With r²SCAN, we obtain for monoclinic Pd$_8$ZnAs$_2$ (Cm, no. 8) an energy above hull of 47 meV/atom, a cohesive energy of 4.00 eV/atom, a states at Fermi level of 0.47 per eV per atom, an unenhanced Sommerfeld coefficient of 12.3 mJ/(mol K²) and a density of 10.55 g/cm³.